{"formula": "CaPt3Al6", "sg": "P21/m", "xc": "r²SCAN", "energy above hull [meV/atom]": 67, "cohesive energy [eV/atom]": 4.98, "states at Fermi level [per eV per atom]": 0.28, "unenhanced Sommerfeld coefficient [mJ/(mol K²)]": 6.5, "density [g/cm³]": 7.46, "formation energy with spin-orbit coupling [eV/atom]": -0.907}
{"formula": "Sc3MgN", "sg": "C2/m", "xc": "r²SCAN", "energy above hull [meV/atom]": 63, "cohesive energy [eV/atom]": 4.55, "states at Fermi level [per eV per atom]": 0.75, "unenhanced Sommerfeld coefficient [mJ/(mol K²)]": 8.85, "density [g/cm³]": 3.03}
{"formula": "Cu1 Mg1 Sr1 Zn2", "sg": "Imm2, orthorhombic", "xc": "r²SCAN", "energy above hull [meV/atom]": 69, "cohesive energy [eV/atom]": 2.20, "states at Fermi level [per eV per atom]": 0.54, "unenhanced Sommerfeld coefficient [mJ/(mol K²)]": 6.35, "density [g/cm³]": 4.86}
{"formula": "Al1 Zr1", "sg": "Pbcm, orthorhombic", "xc": "r²SCAN", "energy above hull [meV/atom]": 43, "cohesive energy [eV/atom]": 5.14, "states at Fermi level [per eV per atom]": 0.54, "unenhanced Sommerfeld coefficient [mJ/(mol K²)]": 2.52, "density [g/cm³]": 5.00, "experiment": "Al1 Zr1 (Cmcm): density 5.02 g/cm³ (X-ray density, Guinier X-ray diffraction)"}
{"formula": "Hf2 Mg1 Rh4 Sn1", "sg": "R3̄m, rhombohedral", "xc": "r²SCAN", "energy above hull [meV/atom]": 22, "cohesive energy [eV/atom]": 5.79, "states at Fermi level [per eV per atom]": 0.63, "unenhanced Sommerfeld coefficient [mJ/(mol K²)]": 11.92, "density [g/cm³]": 11.57, "formation energy with spin-orbit coupling [eV/atom]": -0.860}
{"formula": "Pd9 Sn4 Sr2", "sg": "P3̄m1, trigonal", "xc": "r²SCAN", "energy above hull [meV/atom]": 87, "cohesive energy [eV/atom]": 4.14, "states at Fermi level [per eV per atom]": 0.44, "unenhanced Sommerfeld coefficient [mJ/(mol K²)]": 15.6, "density [g/cm³]": 8.72, "formation energy with spin-orbit coupling [eV/atom]": -0.565}
{"formula": "Ga5 Rh1 Ru4", "sg": "P4/mmm, tetragonal", "xc": "r²SCAN", "energy above hull [meV/atom]": 8, "cohesive energy [eV/atom]": 4.90, "states at Fermi level [per eV per atom]": 0.70, "unenhanced Sommerfeld coefficient [mJ/(mol K²)]": 16.5, "density [g/cm³]": 10.55}
{"formula": "Bi1 Zr7", "sg": "Fm3̄m, cubic", "xc": "r²SCAN", "energy above hull [meV/atom]": 59, "cohesive energy [eV/atom]": 5.37, "states at Fermi level [per eV per atom]": 1.28, "unenhanced Sommerfeld coefficient [mJ/(mol K²)]": 24.08, "density [g/cm³]": 7.61, "formation energy with spin-orbit coupling [eV/atom]": -0.086}